| crystal | symmetry | case | functional | remark | result |
|---|---|---|---|---|---|
| hexagonal WSiC₂ | #186 | - | PBEsol | without LO-TO splitting | ω_max(Γ) 781 cm⁻¹ |
| alpha-PbO2-type SnO₂ | #60 | - | r²SCAN | - | net magnetic moment μ 0.0 μB per atom |
| orthorhombic Ba₂PdO₃ | #71 | - | r²SCAN | - | separation ΔE between the top valence band and the next lower band at the hole band edge 0.35 eV; minimum energy separation to the next conduction band for states near the CBM 2.34 eV; smallest energy separation to the next band among states near the valence band maximum 0.24 eV; splitting between the spin-up and spin-down conduction band minima 0.00 eV; abs(E_v↑ − E_v↓) 0.00 eV; heavier-carrier mean m* 2.04 m0 |
| trigonal Ta₂S₄I | #164 | - | r2SCAN+rVV10 | - | maximum magnetic moment on an individual atom 0.30 μB; saturation magnetization 0.10 T; spin polarization ratio at the Fermi energy (absolute value) 43 %; energy change from FM to the most stable non-FM ordering 0.0 meV per magnetic atom |
| rhombohedral InAlO₃ | #155 | - | PBE0 | - | calculated minimum vertical band gap 4.969 eV |
| monoclinic ZrO₂ | #14 | at 12 GPa | LDA | doubtful | hole eff. mass (directional harmonic avg.) 1.450 m0 |
| tetragonal GdAu₄Zn₂ | #139 | - | r²SCAN | - | density ρ 14.00 g/cm^3; cohesive energy 3.49 eV atom⁻¹; Fermi-level density of states 0.41 per eV per atom |
| monoclinic NaMo₂S₄ | #12 | - | PBEsol | - | net magnetic moment μ 0.0 μB per atom |
| TaZnAl2 | I4/mmm | - | r²SCAN | - | calculated bandgap 0.0 eV |
| Mg3Pd3SnSb2 | I-4m2 | - | PBEsol | - | density ρ 6.78 g/cm^3; Fermi-level density of states 0.41 per eV per atom |
| hexagonal Rb₆HgSe₄ | #186 | - | an optimally tuned hybrid (PBE-based, with a spin-orbit correction) | - | calculated E_g,dir − E_g,fund (OT hybrid functional) 0.00 eV |
| Sr6Si2NH | C2/m | - | r²SCAN | - | V/N 27 Å³/atom |